According to r²SCAN, hexagonal Na₆SnSb (space group P6̄m2) (remark: the magnetic order is undecided) has a magnitude of the spin polarization at the Fermi level of 41 %.